DFT results

DFT-r2SCAN gives Rb3K5H8 (R-3m) a hull distance of 5 meV per atom, a cohesive energy per atom of 1.85 eV atom⁻¹ and a density ρ of 1.96 g cm⁻³. r2SCAN+rVV10 gives KPbCuCl4 (P21/m) a hull distance of 32 meV per atom, a cohesive energy per atom of 3.36 eV atom⁻¹, a density ρ of 4.26 g cm⁻³ and an E<sub>form</sub> (SOC) of -1.400 eV atom⁻¹. r2SCAN+U predicts that monoclinic CsGdFeO<sub>3</sub> (#11) has a hull distance of 163 meV per atom and a density ρ of 5.78 g cm⁻³. r2SCAN+rVV10 gives orthorhombic CsCeScS<sub>5</sub> (#63) a hull distance of 0.0 meV per atom, a cohesive energy per atom of 4.93 eV atom⁻¹ and a density ρ of 3.85 g cm⁻³. r2SCAN+U gives monoclinic Li<sub>4</sub>CoFe<sub>3</sub>(PO<sub>4</sub>)<sub>4</sub> (#6) a hull distance of 1 meV per atom and a density ρ of 3.64 g cm⁻³. DFT-r2SCAN predicts that CsTlZrF6 (P312) has a hull distance of 51 meV per atom, a cohesive energy per atom of 4.90 eV atom⁻¹, a density ρ of 4.21 g cm⁻³ and an E<sub>form</sub> (SOC) of -3.354 eV atom⁻¹. r2SCAN+rVV10 gives antifluorite (NH<sub>4</sub>)<sub>2</sub>ReBr<sub>6</sub> a hull distance of 0.0 meV per atom, a cohesive energy per atom of 3.23 eV atom⁻¹, a density ρ of 4.23 g cm⁻³ and an E<sub>form</sub> (SOC) of -0.567 eV atom⁻¹. r2SCAN+rVV10 gives orthorhombic Sr<sub>3</sub>GeBr<sub>2</sub> (#71) a hull distance of 0.0 meV per atom, a cohesive energy per atom of 3.70 eV atom⁻¹ and a density ρ of 4.12 g cm⁻³.